DFT results

With PBE, we obtain for rock-salt ScN [Fm-3m] a cell volume V (Z = 4) of 91.50 Å³.
Calculations on RuBe2Al4 [Cmmm] with PBEsol yield a cell volume V of 188.7 Å³ and a number of atoms in the cell of 14.
Calculations on TaMo [Cmmm] with r2SCAN+rVV10 yield a cell volume V (Z = 2) of 66.20 Å³.
Calculations on SrCa2BiN3 [P4mm] with r2SCAN yield a cell volume V of 148.9 Å³ and a number of formula units Z of 1.
With PBE+D3(BJ), we obtain for Mg2AsCl [R3m] a cell volume V (hexagonal axes) of 306.0 Å³ and a number of atoms in the cell of 12.
Calculations on In6P5As [C2] with SevenNet-l3i5 (machine-learned potential) yield a cell volume V (24 atoms) of 646.7 Å³.
With PET-OMAD-S (machine-learned potential), we obtain for Y2ScGe2 [P4/mbm] a cell volume V (Z = 2) of 222.2 Å³ and a volume per atom of 22.22 Å³.
Calculations on PuAs [Fm-3m] with r2SCAN yield a cell volume V (Z = 4) of 211.8 Å³.